Computed values

[Stillinger-Weber (force field)] CdHgTe5Zn3 [Cc]: volume of the conventional unit cell = 1218 Å³, number of formula units Z = 4, volume per atom = 30.45 Å³
[r2SCAN+rVV10] Al2As4HgSi [P-42m]: volume of the conventional unit cell = 185.7 Å³, number of atoms in the cell = 8